Simulation summary

Q: What does MACE-MPA-0 (machine-learned potential) give for NiTaF6 [P4/mmm] (P4/mmm order with 33% unlike pairs)?
A: The relative energy E_rel (reference: Fm3̄m ordering) is 237.3 meV atom⁻¹.